DFT results

Within DFT-r2SCAN, La4C (space group Pm-3m) is found to have a unit cell volume (Z = 1) of 155.5 Å³.
Within r2SCAN+rVV10, CdS2 (space group Pbca) is found to have a unit cell volume (Z = 12) of 766.8 Å³.
ThCr2Si2-type BaRh2As2 was studied in WC, where its unit cell volume equals 209.6 Å³ and its number of atoms in the cell equals 10.
alpha-Cs3Sb2Cl9 (space group P-3m1) was studied in MACE-MPA-0+D3(BJ) (machine-learned potential), where its unit cell volume (14 atoms) equals 469.2 Å³.
CuSn3O4 (space group P4mm) was studied in rev-vdW-DF2, where its unit cell volume (Z = 2) equals 267.0 Å³.
Ta2SbO7 (space group Cc) was studied in r2SCAN+rVV10, where its unit cell volume (80 atoms) equals 979.2 Å³.
TaRu3AlZn (space group I4/mmm) was studied in DFT-r2SCAN, where its unit cell volume equals 340.5 Å³ and its number of atoms in the cell equals 24.
CaMgAl4 (space group F-43m) was studied in DFT-r2SCAN, where its unit cell volume (24 atoms) equals 478.1 Å³ and its volume per atom equals 19.92 Å³.
HfSiO4 (hafnium orthosilicate) (space group F-43m) was studied in DFT-PBE (remark: doubtful), where its unit cell volume (Z = 4) equals 560.4 Å³ and its volume per atom equals 23.35 Å³.
Within DFT-r2SCAN, Ni5Pt2 (space group C2/c) is found to have a unit cell volume (Z = 4) of 339.6 Å³.
Within vdW-DF-cx, SnSe2 (tin(IV) selenide) (space group R-3m) is found to have a unit cell volume (hexagonal axes) of 241.7 Å³ and a number of formula units Z of 3.
Within SevenNet-l3i5+D3(BJ) (machine-learned potential), H2O (dihydrogen monoxide) (space group P42nm) is found to have a unit cell volume (Z = 2) of 37.06 Å³ and a volume per atom of 6.176 Å³.